{"compound": "BaLa2Zn3", "space_group": "P4/mmm", "method": "N12", "volume of the conventional unit cell [Å³]": 167.9, "number of formula units Z": 1}
{"compound": "LiV3O4", "space_group": "Pm-3m", "method": "r²SCAN", "volume of the conventional unit cell (Z = 1) [Å³]": 72.96, "volume per atom [Å³]": 9.120}
{"compound": "Sr5Ge3", "space_group": "I4/mcm", "method": "GGA-PBE", "cell volume [Å³]": 1064, "number of atoms in the cell": 32, "volume per atom [Å³]": 33.24}
{"compound": "BaTiO3", "space_group": "P2_1/c", "method": "r²SCAN", "unit cell volume [Å³]": 259.6, "number of atoms in the cell": 20}
{"compound": "cubic GeTe", "method": "PET-OMat-S (machine-learned potential)", "conventional cell volume [Å³]": 216.1, "number of formula units Z": 4, "volume per atom [Å³]": 27.01}
{"compound": "RuCu2", "space_group": "I4/mmm", "method": "GGA-PBEsol", "volume of the conventional unit cell [Å³]": 72.77, "number of atoms in the cell": 6}
{"compound": "Ti3Fe3N", "space_group": "Fd-3m", "method": "r²SCAN", "cell volume (112 atoms) [Å³]": 1380, "volume per atom [Å³]": 12.32}
{"compound": "CsW3S7", "space_group": "C2", "method": "r²SCAN+rVV10", "volume of the unit cell [Å³]": 1048, "number of formula units Z": 4, "volume per atom [Å³]": 23.82}
{"compound": "Mo3CP2", "space_group": "R32", "method": "PET-OMAD-S (machine-learned potential)", "cell volume V (hexagonal axes, 18 atoms) [Å³]": 230.8}
{"compound": "rock-salt SnS", "method": "PET-OMAD-S (machine-learned potential)", "unit cell volume [Å³]": 189.0, "number of formula units Z": 4}
{"compound": "tetragonal SrTiO3", "method": "revTPSS", "conventional cell volume [Å³]": 242.2, "number of formula units Z": 4}
{"compound": "Sc6AsPS4", "space_group": "C2/m", "method": "r²SCAN+SOC", "unit cell volume (Z = 2) [Å³]": 440.6}
{"compound": "CaAg2S2", "space_group": "P-3m1", "method": "revTPSS", "volume of the unit cell (5 atoms) [Å³]": 102.6, "volume per atom [Å³]": 20.52}
{"compound": "GaAlN2", "space_group": "R-3m", "method": "r²SCAN", "unit cell volume (hexagonal axes) [Å³]": 211.7, "number of atoms in the cell": 24}
{"compound": "NaCoP", "space_group": "P4/nmm", "method": "r²SCAN", "cell volume [Å³]": 94.44, "number of formula units Z": 2, "volume per atom [Å³]": 15.74}
{"compound": "Li2Co2(SO4)3", "space_group": "I-4", "method": "r²SCAN+U", "unit cell volume [Å³]": 507.3, "number of atoms in the cell": 38}